DFT results

crystal	space group	method	result
Cl6LiOs	R-3	SevenNet-0 (machine-learned potential)	unit cell volume (hexagonal axes) 561.4 Å³; number of atoms in the cell 24; volume per atom 23.39 Å³
CoCuFeNiO4	P4/nmm	r2SCAN+U	unit cell volume 154.1 Å³; number of atoms in the cell 16